DFT results

crystal & space group & system & theory & calculated optical gap [eV] & experiment \\
\hline
chalcopyrite cadmium tin diphosphide & I$\bar{4}$2d & using the r2SCAN-rVV10 relaxed structure & r²SCAN+rVV10 with independent particles and G0W0's gap, where absorption reaches 1 per μm & 1.29 & band gap 1.14 eV \\